When wurtzite CdS in P63mc is calculated with r²SCAN + spin-orbit coupling, the ratio of a-axis electrical conductivity to relaxation time at 900 K without doping is 0.00022 ×10¹⁸ per Ω m s and the intrinsic electrical conductivity in the c direction divided by the relaxation time at 900 K is 0.00023 ×10¹⁸ per Ω m s.

When AuAsS in Pca2_1 is calculated with HSE06 + spin-orbit coupling, the ratio of a-axis electrical conductivity to relaxation time at 600 K without doping is 0.0026 ×10¹⁸ per Ω m s, the ratio of a-axis electrical conductivity to relaxation time at 900 K without doping is 0.073 ×10¹⁸ per Ω m s, the undoped electrical conductivity over relaxation time along the b axis at 600 K is 0.0018 ×10¹⁸ per Ω m s, the undoped electrical conductivity over relaxation time along the b axis at 900 K is 0.054 ×10¹⁸ per Ω m s, the intrinsic electrical conductivity in the c direction divided by the relaxation time at 600 K is 0.0029 ×10¹⁸ per Ω m s and the intrinsic electrical conductivity in the c direction divided by the relaxation time at 900 K is 0.073 ×10¹⁸ per Ω m s.

We ran r²SCAN + spin-orbit coupling on MgSnAsP in Cc and found that its electrical conductivity per relaxation time σ/τ of the undoped material in its most conductive direction at 900 K is 0.0011 ×10¹⁸ per Ω m s, its σ/τ (no doping, second principal direction, T = 900 K) is 0.00096 ×10¹⁸ per Ω m s and its intrinsic conductivity per relaxation time σ/τ at 900 K along the least conductive axis is 0.00086 ×10¹⁸ per Ω m s.

We ran r²SCAN + spin-orbit coupling on BiCuP2Se6 in R-3 (remark: The undoped crystal's own electrons and holes change the coefficient by 10 μV/K or more up to 10¹⁸ per cm³ at 900 K, and the second set's often at heavier doping and lower temperature too. Those values hang on the gap, and on giving electrons and holes the same relaxation time. r2SCAN usually makes a gap too narrow) and found that its ratio of a-axis electrical conductivity to relaxation time at 900 K without doping is 0.0071 ×10¹⁸ per Ω m s and its intrinsic electrical conductivity in the c direction divided by the relaxation time at 900 K is 0.0015 ×10¹⁸ per Ω m s.

When NaLi5Sn4 in R3m is calculated with r²SCAN + spin-orbit coupling (remark: The undoped crystal's own electrons and holes change the coefficient by 10 μV/K or more up to 10²¹ per cm³ at 300 K, up to 10²¹ at 600 K and up to 10²¹ at 900 K, and the second set's often at heavier doping and lower temperature too. Those values, of which some even have their sign reversed, hang on the overlap, and on giving electrons and holes the same relaxation time. r2SCAN can close a real gap. HSE06 gives these bands no gap), the ratio of a-axis electrical conductivity to relaxation time at 300 K without doping is 160 ×10¹⁸ per Ω m s, the ratio of a-axis electrical conductivity to relaxation time at 600 K without doping is 170 ×10¹⁸ per Ω m s, the ratio of a-axis electrical conductivity to relaxation time at 900 K without doping is 170 ×10¹⁸ per Ω m s, the intrinsic electrical conductivity in the c direction divided by the relaxation time at 300 K is 120 ×10¹⁸ per Ω m s, the intrinsic electrical conductivity in the c direction divided by the relaxation time at 600 K is 120 ×10¹⁸ per Ω m s and the intrinsic electrical conductivity in the c direction divided by the relaxation time at 900 K is 110 ×10¹⁸ per Ω m s.

We ran HSE06 + spin-orbit coupling on Ag3SbS4 in I-42m and found that its ratio of a-axis electrical conductivity to relaxation time at 600 K without doping is 6.9e-05 ×10¹⁸ per Ω m s, its ratio of a-axis electrical conductivity to relaxation time at 900 K without doping is 0.0060 ×10¹⁸ per Ω m s, its intrinsic electrical conductivity in the c direction divided by the relaxation time at 600 K is 7.2e-05 ×10¹⁸ per Ω m s and its intrinsic electrical conductivity in the c direction divided by the relaxation time at 900 K is 0.0062 ×10¹⁸ per Ω m s.

We ran HSE06 + spin-orbit coupling on CdAsP in I2_12_12_1 and found that its ratio of a-axis electrical conductivity to relaxation time at 600 K without doping is 0.00015 ×10¹⁸ per Ω m s, its ratio of a-axis electrical conductivity to relaxation time at 900 K without doping is 0.012 ×10¹⁸ per Ω m s, its undoped electrical conductivity over relaxation time along the b axis at 600 K is 3.4e-05 ×10¹⁸ per Ω m s, its undoped electrical conductivity over relaxation time along the b axis at 900 K is 0.0030 ×10¹⁸ per Ω m s, its intrinsic electrical conductivity in the c direction divided by the relaxation time at 600 K is 5.3e-05 ×10¹⁸ per Ω m s and its intrinsic electrical conductivity in the c direction divided by the relaxation time at 900 K is 0.0047 ×10¹⁸ per Ω m s.

We ran r²SCAN + spin-orbit coupling on SrBiO3 in C2/c (remark: The undoped crystal's own electrons and holes change the coefficient by 10 μV/K or more up to 10¹⁸ per cm³ at 600 K and up to 10¹⁹ at 900 K, and the second set's often at heavier doping and lower temperature too. Those values, of which some even have their sign reversed, hang on the gap, and on giving electrons and holes the same relaxation time. r2SCAN usually makes a gap too narrow. HSE06 gives these bands a gap of 1.29 eV) and found that its electrical conductivity per relaxation time σ/τ of the undoped material in its most conductive direction at 600 K is 0.0049 ×10¹⁸ per Ω m s, its electrical conductivity per relaxation time σ/τ of the undoped material in its most conductive direction at 900 K is 0.12 ×10¹⁸ per Ω m s, its σ/τ (no doping, second principal direction, T = 600 K) is 0.0037 ×10¹⁸ per Ω m s, its σ/τ (no doping, second principal direction, T = 900 K) is 0.093 ×10¹⁸ per Ω m s, its intrinsic conductivity per relaxation time σ/τ at 600 K along the least conductive axis is 0.0033 ×10¹⁸ per Ω m s and its intrinsic conductivity per relaxation time σ/τ at 900 K along the least conductive axis is 0.086 ×10¹⁸ per Ω m s.

We ran HSE06 + spin-orbit coupling on In2SeS2 in P-3m1 and found that its intrinsic σ/τ at 600 K is 0.0010 ×10¹⁸ per Ω m s and its intrinsic σ/τ at 900 K is 0.050 ×10¹⁸ per Ω m s.

We ran r²SCAN + spin-orbit coupling on CdZnSi2As4 in I-4 and found that its ratio of a-axis electrical conductivity to relaxation time at 900 K without doping is 0.0025 ×10¹⁸ per Ω m s and its intrinsic electrical conductivity in the c direction divided by the relaxation time at 900 K is 0.0023 ×10¹⁸ per Ω m s.

We ran HSE06 + spin-orbit coupling on Rb2HgSnTe4 in I-42m and found that its intrinsic σ/τ at 600 K is 0.00024 ×10¹⁸ per Ω m s and its intrinsic σ/τ at 900 K is 0.012 ×10¹⁸ per Ω m s.

When BaSn3Te4 in Cmmm is calculated with r²SCAN + spin-orbit coupling (remark: The undoped crystal's own electrons and holes change the coefficient by 10 μV/K or more up to 10¹⁸ per cm³ at 600 K and up to 10¹⁹ at 900 K, and the second set's often at heavier doping and lower temperature too. Those values, of which some even have their sign reversed, hang on the gap, and on giving electrons and holes the same relaxation time. r2SCAN usually makes a gap too narrow. HSE06 gives these bands a gap of 0.41 eV), the intrinsic electrical conductivity in the c direction divided by the relaxation time at 300 K is 0.0057 ×10¹⁸ per Ω m s, the intrinsic electrical conductivity in the c direction divided by the relaxation time at 600 K is 0.18 ×10¹⁸ per Ω m s and the intrinsic electrical conductivity in the c direction divided by the relaxation time at 900 K is 0.91 ×10¹⁸ per Ω m s.